Simulation summary

When Ti4NbN2 (R-3m) is calculated with r²SCAN, the volume-normalised absorption cross-section of a small spherical particle in water over 400–700 nm is 14 μm²/μm³ and the volume-normalised absorption cross-section of a small spherical particle in water over 700–1350 nm is 5.4 μm²/μm³.
We ran HSE on Nb incorporated on the W sublattice in YWN3 (C2/c) and found that its triple donor level (+3/+2) above E_v is 1.04 eV, its triple donor level (+3/+2) below E_c is 2.34 eV, its transition level (+2/-1) above E_v is 1.05 eV and its transition level (+2/-1) below E_c is 2.33 eV.
When BiCoSeO6 (P-31c) is calculated with r2SCAN+U, the net magnetic moment μ is 0.0 μB/atom.
We ran r²SCAN on La2NiZn (P2_1/m) and found that its number of electrons in occupied 3d states per Zn atom is 9.9 and its band center ε_3d − E_F of occupied Zn states is -7.33 eV.
We ran r2SCAN+rVV10 on C16H12FeN8 (C2/c) and found that its number of electrons in occupied 3d states per Fe atom is 6.5, its occupied Fe 3d band center relative to the valence band maximum is -1.17 eV, its number of electrons in occupied 2p states per C atom is 2.5, its occupied C 2p band center relative to the valence band maximum is -5.87 eV, its number of electrons in occupied 2p states per N atom is 3.4 and its occupied N 2p band center relative to the valence band maximum is -5.14 eV.
We ran r2SCAN shifted to the HSE06 gap on Ac6CmO12 (R-3) and found that its zero-frequency electronic refractive index is 2.19, its ε_∞ is 4.80, its refractive index at 589 nm is 2.45, its optical anisotropy Δn in the long-wavelength limit is 0.034, its Δn(589 nm) is 0.020 and its direct absorption onset at α = 1 μm⁻¹ is 1.68 eV.
When ScIr2Zn (P4/mmm) is calculated with r²SCAN, the CIELAB lightness L* is 78, the CIELAB a* (+ red, − green) is 5, the CIELAB b* is 9 and the chroma in the CIE L*a*b* colour space is 10.
When Sn2SSe (I41/amd) (at 2 GPa) is calculated with PET-MAD-S 1.6 (machine-learned potential), the min. optical phonon freq. at Γ (imag. as negative) is -83.08 cm⁻¹.
We ran r2SCAN+rVV10 on NH4AgWS4 (I-4) and found that its average Bader volume per Ag atom is 20.9 Å³, its average Bader volume per W atom is 14.4 Å³, its average Bader volume per N atom is 16.0 Å³, its average Bader volume per H atom is 3.1 Å³ and its average Bader volume per S atom is 29.7 Å³.
We ran r²SCAN on Co5RhGa6 (Cmmm) and found that its plasma frequency ω_p is 4.25 eV, its root mean square (RMS) electron velocity on the Fermi surface is 5.43 ×10⁵ m/s, its ρλ is 15.8 ×10⁻¹⁶ Ω m², its lowest Drude plasma frequency is 3.28 eV, its maximum Drude plasma frequency is 4.84 eV and its resistivity × MFP along the best axis is 11.7 ×10⁻¹⁶ Ω m².
When NiPd3As8 (R-3) is calculated with r²SCAN, the number of electrons in occupied 4p states per As atom is 3.4 and the band center ε_4p − E_F of occupied As states is -3.42 eV.
When CrTaO4 (I41md) (pair: Cr Ta) is calculated with a learned potential, in random cells that it relaxed and DFT didn't, the E_ord (MLIP energies, cells relaxed with the MLIP and not DFT) is 45 meV/atom.
When Nd2Mo2O7 (I4_1/a) is calculated with r2SCAN+U (remark: without LO-TO splitting), the ω_max(Γ) is 699 cm⁻¹.
When In4Bi5 (C2/m) is calculated with r2SCAN+rVV10, the 46 component of the elastic stiffness tensor in Voigt notation is 13.7 GPa.
We ran r²SCAN on NiPdGe (P4/nmm) and found that its NN Ni–Ge separation is 2.36 Å and its NN Pd–Ge separation is 2.46 Å.
We ran r2SCAN0 on Sb2O5 (antimonic oxide) (C2/c) and found that its computed E_g is 3.8 eV. Experiment gives Sb2O5 (phase not stated) a band gap of 3.0 eV (anodic passive film on the metal).